Simulation summary

| Formula | Space group | Theory | Result |
|---|---|---|---|
| LaNi2Si2 | I4/mmm | r2SCAN | % change in a per 1% change in cell volume 0.27; % change in c per 1% change in cell volume 0.46 |
| cristobalite-type BPO4 | I-4 | r2SCAN | % change in a per 1% change in cell volume 0.46; % change in c per 1% change in cell volume 0.07 |
| La2InGe2 | P4/mbm | r2SCAN | % change in a per 1% change in cell volume 0.41; % change in c per 1% change in cell volume 0.18 |
| YAlGeO5 | Pbam | r2SCAN | % change in a per 1% change in cell volume 0.44; axial strain εb (%) at a volume strain of 1% 0.27; % change in c per 1% change in cell volume 0.29 |
| Ba2ZnSi2O7 | C2/c | r2SCAN | % change in a per 1% change in cell volume 0.27; axial strain εb (%) at a volume strain of 1% 0.39; % change in c per 1% change in cell volume 0.27 |
| calcite-type cobalt carbonate | - | r²SCAN+U | % change in a per 1% change in cell volume 0.21; % change in c per 1% change in cell volume 0.58 |
| Fe7Co | P4/mmm | r2SCAN | % change in a per 1% change in cell volume 0.32; % change in c per 1% change in cell volume 0.37 |
| monoclinic HfO2 | P21/c | r2SCAN | % change in a per 1% change in cell volume 0.41; axial strain εb (%) at a volume strain of 1% 0.08; % change in c per 1% change in cell volume 0.54 |